First-principles data

InGaSe₃ (Cc) by r2SCAN+rVV10 → B_0 34 GPa
dolomite-type MgCd(CO3)2 (R-3) by r2SCAN+rVV10 → B_0 117 GPa
Ta₂Nb₃Hg (Cmmm) by PBEsol → B_0 186 GPa
Cs₂Sn₃Sb₂S₁₀ (P2₁/c) by r2SCAN+rVV10 → B_0 17 GPa
InAl₂As₃ (Cc) by r2SCAN → B_0 69 GPa
RbPtSn2 (Cmcm) by r2SCAN+rVV10 → B_0 37 GPa
Sc₈GaS₄ (I4/m) by r2SCAN → B_0 83 GPa
InF₃ (R3̄c) by PET-OMAD-S (machine-learned potential) → B_0 18 GPa
Ti₅Si₃N (P6₃/mcm) by r2SCAN → B_0 172 GPa
CsMgCl₃ (P6₃/mmc) by r2SCAN+rVV10 → B_0 20 GPa
Ta₄Pt₅Pd (P4/mmm) by PBEsol → B_0 260 GPa
RbNa₅P₂ (P3m1) by PET-OMat-S (machine-learned potential) → B_0 16 GPa